crystal; space group; functional; result
CaMg2Al6C6; P-31m; PET-MAD-S 1.6 (machine-learned potential); "cell volume 180.7 Å³; number of formula units Z 1"
MgZn3Y2Si4; Fmmm; PET-MAD-S 1.6 (machine-learned potential); "volume of the unit cell 714.9 Å³; number of formula units Z 4; volume per atom 17.87 Å³"
TaNb4P5; Amm2; PET-OMat-S (machine-learned potential); "volume of the conventional unit cell 323.1 Å³; number of atoms in the cell 20"
Ag5Pt; Cmmm; DFT (r2SCAN); "cell volume 201.9 Å³; number of atoms in the cell 12; volume per atom 16.83 Å³"
In2GaPBi2; I-4m2; DFT (PBEsol); "unit cell volume (12 atoms) 376.2 Å³; volume per atom 31.35 Å³"
Li2InGaSe2Te2; P1; PET-OMAD-S (machine-learned potential); "cell volume V 437.2 Å³; number of atoms in the cell 16"
Hf2ZrGeO8; R3m; r²SCAN+D3(BJ); cell volume (hexagonal axes, 36 atoms) 372.0 Å³
Hf4ZrAl3; P-6m2; DFT (PBEsol); "unit-cell volume 155.8 Å³; number of atoms in the cell 8"
Fe2P2O7; C2/m; DFT (PBEsol); "unit-cell volume (Z = 2) 240.1 Å³; volume per atom 10.91 Å³"
perovskite barium stannate; -; DFT (PBEsol); "unit cell volume 70.18 Å³; number of atoms in the cell 5; volume per atom 14.04 Å³"
AcHO2; P2_1; DFT (PBEsol); unit cell volume (8 atoms) 112.9 Å³
In6Ge2OsO8; Fm-3m; DFT (PBE); "unit cell volume 1087 Å³; number of atoms in the cell 68; volume per atom 15.98 Å³"
Li2SnGe; P4/mmm; DFT (r2SCAN); cell volume V (4 atoms) 72.52 Å³
YAlN2; Pm; DFT (PBEsol); cell volume (Z = 3) 140.9 Å³
LuYFe3Co; R-3m; DFT (r2SCAN); "cell volume (hexagonal axes) 573.8 Å³; number of formula units Z 6; volume per atom 15.94 Å³"
Li2MgZnH6; R3; hybrid DFT (HSE06); "unit cell volume (hexagonal axes) 266.0 Å³; number of formula units Z 3"
K3Na2Mn5O10; C2/m; r²SCAN+U+rVV10; "volume of the conventional unit cell 475.6 Å³; number of atoms in the cell 40"
Cs2TiIBr4Cl; I4mm; DFT (PBEsol); "volume of the unit cell (Z = 2) 619.0 Å³; volume per atom 34.39 Å³"
K2SCl6; C2/m; hybrid DFT (HSE06); volume of the unit cell (Z = 2) 477.5 Å³
ScPt2Ge; Cmcm; DFT (r2SCAN); "cell volume V 266.2 Å³; number of formula units Z 4; volume per atom 16.64 Å³"
TaSbO5; I4mm; DFT (PBEsol); "unit cell volume (14 atoms) 257.8 Å³; volume per atom 18.41 Å³"
Mo4Au3O12; Im-3; DFT (r2SCAN); unit cell volume (Z = 2) 453.0 Å³
MnSnF6; R-3; DFT (r2SCAN); unit-cell volume (hexagonal axes, 24 atoms) 346.6 Å³
SrCaTeO5; P1; PET-OMat-S (machine-learned potential); "volume of the unit cell 130.6 Å³; number of atoms in the cell 8"